First-principles data

Mg₅Cd₂₄SnSe₃₀ in No. 5, gap: own, wavelength: 589, thickness: 500 / r2SCAN with independent particles and HSEsol's gap, at long wavelengths / index of refraction n(λ → ∞) at the independent-particle level: 2.48 / static birefringence Δn (IPA): 0.006
K₁₂Pr₁₀Se₃S₂₀ in No. 3, gap: HSE06, wavelength: 589, thickness: 500 / r2SCAN+rVV10 with independent particles and HSE06's gap, at long wavelengths / index of refraction n(λ → ∞) at the independent-particle level: 2.21 / static birefringence Δn (IPA): 0.238